DFT results

| compound | space group | functional | remark | result |
|---|---|---|---|---|
| tetragonal CaLaSeS | P4mm, tetragonal | DFT-PBEsol | - | unit cell volume (Z = 2) 200.1 Å³ |
| hexagonal sodium sulfide | P6_3/mmc, hexagonal | DFT-PBEsol | - | unit cell volume (Z = 2) 122.7 Å³ |
| rhombohedral Al3BP4 | R3m, rhombohedral | DFT (r2SCAN) | - | unit cell volume (hexagonal axes) 440.2 Å³; number of atoms in the cell 24 |
| NbSI | F-43m | r2SCAN+rVV10 | - | volume of the unit cell 1224 Å³; number of formula units Z 16 |
| L21 NbRu2Al | - | DFT-PBE | - | conventional cell volume (Z = 4) 236.4 Å³; volume per atom 14.78 Å³ |
| Co2Ag3 | R-3m | DFT-PBE | - | unit cell volume (hexagonal axes) 228.4 Å³; number of atoms in the cell 15 |
| Fe2SSe | P4mm | r2SCAN+rVV10 | doubtful | cell volume 67.83 Å³; number of atoms in the cell 4 |
| cubic RuIrGa2 | Fm-3m, cubic | CHGNet 0.3.0 (machine-learned potential) | - | cell volume (Z = 4) 225.0 Å³ |
| β-silicon nitride | - | DFT (LDA) | - | conventional cell volume (Z = 2) 143.3 Å³ |
| orthorhombic Ti7Ge | P222, orthorhombic | DFT (r2SCAN) | - | cell volume (Z = 3) 405.4 Å³ |
| tetragonal Gd2MnIr4As3 | P-4m2, tetragonal | DFT (r2SCAN) | - | unit cell volume 177.3 Å³; number of formula units Z 1 |
| thortveitite-type indium germanate | - | DFT-PBEsol | - | conventional cell volume 286.5 Å³; number of formula units Z 2; volume per atom 13.02 Å³ |
| rhombohedral Ba4MnTi3(BO3)8 | R-3c, rhombohedral | r2SCAN+rVV10 | - | unit cell volume (hexagonal axes, Z = 6) 2827 Å³ |
| Zr4P3Te2 | P-3m1 | r2SCAN+D4 | - | cell volume V (Z = 1) 200.2 Å³ |
| SrB4O7 | Pmn21 | hybrid DFT (HSE06) | - | unit cell volume 200.9 Å³; number of atoms in the cell 24 |
| monoclinic K3InH2F4 | C2/m, monoclinic | DFT (r2SCAN) | - | unit cell volume (20 atoms) 355.4 Å³ |